Calculated properties

TaW3 (Fm-3m) was studied in DFT-PBEsol, where its volume of the unit cell (Z = 4) equals 257.4 Å³ and its volume per atom equals 16.09 Å³.